Calculated properties

* Mg3CuCl8 [P2/m, monoclinic]: PBE+D3(BJ) (remark: another spin order may be lower) total magnetic moment 1.00 μB/formula unit
* CuTe2 [C2/m, monoclinic]: r2SCAN+rVV10 total magnetic moment 0.00 μB/formula unit
* MnPdP [P-62m, hexagonal]: r2SCAN meta-GGA total magnetic moment 0.00 μB/formula unit
* CrO(AsO4) [Cc, monoclinic]: r2SCAN+U total magnetic moment 0.00 μB/formula unit
* KFeTe2 [C2/c, monoclinic]: r2SCAN meta-GGA total magnetic moment 0.00 μB/formula unit
* BiAlIrO6 [P-31c, trigonal]: r2SCAN meta-GGA total magnetic moment 0.00 μB/formula unit
* Li3MgAlTe4 [Pnma]: r2SCAN meta-GGA total magnetic moment 0.00 μB/formula unit
* LiCa4MnOs2O12 [P2_1/c, monoclinic]: r2SCAN+U total magnetic moment 0.00 μB/formula unit
* La4O5(O2) [Iba2]: r2SCAN meta-GGA total magnetic moment 0.00 μB/formula unit
* CuBSeS [I2_12_12_1, orthorhombic]: r2SCAN meta-GGA total magnetic moment 0.00 μB/formula unit
* YInSn [Cmcm, orthorhombic]: r2SCAN meta-GGA total magnetic moment 0.00 μB/formula unit
* Co2MnGe [Fm-3m, cubic]: HSEsol total magnetic moment 5.33 μB/formula unit